Calculated properties

When AlGe in Pbca, No. 61 is calculated with HSE06 hybrid DFT, the calculated direct gap Eg^dir is 1.10 eV. When ScNbO4 in C2/m (+2.4% biaxial strain in the (001) plane) is calculated with HSE06 hybrid DFT, the cell parameter a is 13.16 angstrom, the unit-cell edge length b is 3.983 angstrom, the c lattice constant is 6.752 angstrom, the volumetric mass density is 3.971 g/cm^3, the mean distance to the closest neighbouring atom is 1.938 angstrom and the shortest center-to-vertex distance in the Nb coordination polyhedron is 1.790 angstrom. We ran r2SCAN meta-GGA on TiNbMoIr in F-43m, No. 216 and found that its reflectance at 450 nm is 63 %, its reflectance at 550 nm is 63 %, its reflectance at 633 nm is 69 % and its reflectance at 650 nm is 68 %. We ran r2SCAN+rVV10 shifted to the HSE06 gap on C11H18N4O2S2 in P-1 and found that its refractive index in the long-wavelength limit is 1.80, its clamped-ion dielectric permittivity ε(∞) is 3.23, its real refractive index (589 nm) is 1.85, its Δn (long-wavelength limit) is 0.234, its birefringence value (Δn) at λ = 589 nm is 0.305 and its Abbe number is 17. When Mg3Ga2 in P4/mbm, No. 127 is calculated with r2SCAN meta-GGA, the absorption cross section per particle volume (C_abs/V) for a small sphere immersed in water, 400 to 700 nm is 9.9 μm²/μm³ and the absorption cross section per particle volume (C_abs/V) for a small sphere immersed in water, 700 to 1350 nm is 1.9 μm²/μm³. We ran r2SCAN+U on MgTaMoO6 in P42nm, No. 102 and found that its E_hull is 43 meV atom⁻¹, its volumetric mass density is 6.54 g/cm^3 and its formation enthalpy with spin-orbit coupling is -2.717 eV atom⁻¹. When C18H14FNO3S in P-1, No. 2 is calculated with HSE06 hybrid DFT, the calculated energy gap is 4.21 eV. We ran r2SCAN meta-GGA on Hf3Cu2Al4 in C2/m and found that its electric field gradient (EFG) Vzz at copper nuclei is 0.69 ×10²¹ V/m², its (Vxx − Vyy)/Vzz at the Cu site is 0.21, its magnitude of CQ(Cu) is 3.69 MHz and its max. NQR freq. (Cu) is 1.86 MHz. When the (10-10) surface of AlZr4N3 in P63/mmc (ending in Al (out of AlZr2N2) over 2 Zr (out of Zr4N2), 2 N (out of AlZr2N2), AlZr2 (out of AlZr2N2), Zr2N2 (out of Zr4N2), Zr2N2 (out of AlZr2N2) and AlZr2N2) is calculated with r2SCAN meta-GGA, the vacuum work function is 3.08 eV. We ran r2SCAN shifted to the HSE06 gap on BaB2Se4 in I4/m, No. 87 and found that its refractive index in the long-wavelength limit is 2.35, its clamped-ion dielectric permittivity ε(∞) is 5.52, its real refractive index (589 nm) is 2.47, its Δn (long-wavelength limit) is 0.156, its birefringence value (Δn) at λ = 589 nm is 0.183 and its Abbe number is 15. When BiMgGaS4 in Imma, No. 74 is calculated with HSE06 hybrid DFT, the calculated energy gap is 0.58 eV. When holes in SrZrSi3O9 in P-6c2 is calculated with r2SCAN + spin-orbit coupling, the max. power factor/τ (T = 300 K) is 13 ×10¹⁰ W/(m K² s), the max. power factor/τ (T = 600 K) is 24 ×10¹⁰ W/(m K² s) and the max. power factor/τ (T = 900 K) is 28 ×10¹⁰ W/(m K² s). When Ni2Cu in Cmcm, No. 63 is calculated with r2SCAN meta-GGA, the net magnetic moment μ is 0.40 μB/atom. When ScHfPd4 in C2/m, No. 12 is calculated with r2SCAN meta-GGA, the 3d-projected electron count per Sc site in the occupied bands is 1.7, the occupied Sc 3d band center relative to the Fermi level is -2.34 eV, the 5d-projected electron count per Hf site in the occupied bands is 2.8, the occupied Hf 5d band center relative to the Fermi level is -2.78 eV, the 4d-projected electron count per Pd site in the occupied bands is 9.3 and the occupied Pd 4d band center relative to the Fermi level is -3.05 eV. When the (1 0 0) surface plane of zircon-type YbVO4 (top layer O, then YbVO2) is calculated with r2SCAN meta-GGA, the mean in-plane tensile surface stress is 1.4 N/m. We ran r2SCAN+rVV10 on Bi2SeS2 in Immm, No. 71 and found that its energy separation between the two highest valence bands is 0.57 eV. When CuAlZrS4 in Imma, No. 74 is calculated with r2SCAN shifted to the HSE06 gap, the refractive index n along [100] at λ = 589 nm is 2.86, the refractive index along the b axis at 589 nm is 3.28 and the refractive index along the c axis at 589 nm is 3.26. We ran r2SCAN with HSE06 band edges on Ho on the Ta site in HoTaO4 in C2/c, No. 15 (remark: further charges may be stable; 4f levels left out) and found that its (-/2-) charge transition level above the VBM is 1.58 eV and its (-/2-) charge transition level below the CBM is 4.13 eV. We ran SevenNet-0 (machine-learned potential) on ScMoSnN in P-6m2, No. 187 and found that its Hill shear modulus is 48.70 GPa, its aggregate Young's modulus Y (VRH) is 134.0 GPa, its c11 is 236.3 GPa, its c12 is 141.6 GPa, its c13 is 148.3 GPa and its c33 is 266.9 GPa. We ran r2SCAN+rVV10 on cubic ZnTe(110) on a hexagonal MoSe2(0001) substrate and found that its interface separation energy is 0.21 J m⁻², its shortest distance across the interface is 3.56 angstrom and its interfacial dipole energy is -0.07 eV. When Gd11Y5O24 in C2 is calculated with r2SCAN shifted to the HSE06 gap, the photon energy hν at the 1 per micron onset of direct absorption is 5.36 eV, the calculated E_onset − Eg is 0.07 eV, the photon energy hν at the 10 per micron onset of direct absorption is 6.11 eV, the absorption coefficient at 589 nm from direct transitions is 0.00 per μm and the photovoltaic efficiency limit of a 0.5 μm film from direct optical transitions is 0.0 %. We ran HSE06 hybrid DFT on Bi2Ge3S6 in C2/m, No. 12 and found that its calculated energy gap is 0.82 eV. When AgCrF4 in Cmmm, No. 65 is calculated with r2SCAN+U shifted to the HSE06 gap, the photon energy hν at the 1 per micron onset of direct absorption is 4.23 eV, the calculated E_onset − Eg is 0.37 eV, the photon energy hν at the 10 per micron onset of direct absorption is 4.71 eV, the absorption coefficient at 589 nm from direct transitions is 0.00 per μm and the photovoltaic efficiency limit of a 0.5 μm film from direct optical transitions is 0.0 %. We ran r2SCAN meta-GGA on Mg2MnTiN4 in P2/m, No. 10 and found that its hole mass 3° off the a-axis is 0.44 m_e, its b-axis hole mass mh,b is 0.80 m_e and its hole mass 3° off the ab-plane normal is 2.2 m_e.